- La4Cu2O4(SO4)Se2 [Ccce]: DFT-r2SCAN net magnetic moment μ 0.00 μB per atom
- Ti7Zn2In3 [Fmmm]: DFT-r2SCAN net magnetic moment μ 0.00 μB per atom
- Ba3CrO5 [I4/mcm]: r²SCAN+U net magnetic moment μ 0.00 μB per atom
- RbLuSb2O7 [Imma]: DFT-r2SCAN net magnetic moment μ 0.00 μB per atom
- FrReCl6 [C2/c]: r²SCAN+rVV10 net magnetic moment μ 0.25 μB per atom
- NbV4Sn [F-43m]: DFT-r2SCAN net magnetic moment μ 0.18 μB per atom
- Ce6ZnSi2S14 [P3]: DFT-r2SCAN net magnetic moment μ 0.26 μB per atom
- hafnium triselenide [P2_1/m]: rev-vdW-DF2 net magnetic moment μ 0.00 μB per atom
- W2Mo5 [R-3m]: DFT-r2SCAN net magnetic moment μ 0.00 μB per atom
- CsMgCrF6 [P312]: r²SCAN+U net magnetic moment μ 0.33 μB per atom
- Ce4Fe3B6 [R-3m]: DFT-r2SCAN net magnetic moment μ 0.00 μB per atom
- Sn2MnReO6 [Fm-3m]: DFT-r2SCAN (remark: doubtful) net magnetic moment μ 0.34 μB per atom